{"formula": "rubidium lithium molybdate", "sg": "Cc", "xc": "HSE06 hybrid DFT", "calculated least direct gap [eV]": 6.16, "calculated band gap with spin-orbit coupling [eV]": 6.13}